Within r2SCAN meta-GGA, the (10-1) surface of Fe8Co2Ga (C2/m) is found to have a surface formation energy of 2.29 J m-2. Within PBEsol+DMFT, Ni2Cu2Al (I4/mmm) is found to have a largest persistent d-electron local moment in the paramagnet of 0.052 Bohr magnetons, a largest instantaneous d-shell magnetic moment of 0.945 Bohr magnetons and a quasiparticle mass enhancement of 1.225. LaRh2Pt (#166) was studied in r2SCAN meta-GGA, where its real part of the dielectric function at 633 nm equals -7.4 and its Im(ε) at 633 nm equals 28. Within HSE06 hybrid DFT, (H3O)BePO4 (Pna21) is found to have a computed band-gap energy of 7.51 eV. LiVO(PO4)·2H2O (#64) was studied in r2SCAN+U, where its ⟨V_Bader⟩(Li) equals 3.0 Å^3, its ⟨V_Bader⟩(V) equals 7.6 Å^3, its ⟨V_Bader⟩(H) equals 2.0 Å^3, its ⟨V_Bader⟩(P) equals 2.7 Å^3 and its ⟨V_Bader⟩(O) equals 15.2 Å^3. Within DFT (PBEsol), MnZnGa4O8 (#216) is found to have a highest spin moment of any atom of 4.357 Bohr magnetons. Within r2SCAN meta-GGA, Cu2NiS3 (Cc) is found to have a total magnetic moment per atom of 0.00 μB per atom. NiAu2F8 (#14) was studied in r2SCAN+U, where its band gap pressure coefficient equals -36.9 meV/GPa, its computed dE_g/d ln V equals 0.95 eV, its computed rate of change of the minimum vertical gap with the natural logarithm of volume equals 0.65 eV, its normalized volume derivative of the magnetic moment, (V/M)(dM/dV) equals -0.02 and its bulk modulus of elasticity equals 25.7 GPa.